Computed values

Crystal, Symmetry, System, Theory, Result
Ni3O4, "Cmmm, No. 65", -, r2SCAN meta-GGA, shear modulus of elasticity 86 GPa; elastic modulus (E) 220 GPa
ZnAu4Cu4, "I4/mmm, No. 139", -, r2SCAN meta-GGA, magnitude of the Zn quadrupole coupling constant 10.5 MHz; highest Zn NQR frequency 3.15 MHz
AuBa2P3, "P21/c, No. 14", -, r²SCAN+rVV10, energy above the ground-state hull 0.0 meV/atom; crystal binding energy relative to isolated atoms 4.18 eV per atom; crystal density 6.11 g cm⁻³; E_form (SOC) -1.033 eV per atom
Sr2SiS4 (001), "P21/m, No. 11", "top layer Sr, then S", r2SCAN meta-GGA, mean tensile surface stress (τ_11 + τ_22)/2 0.2 N/m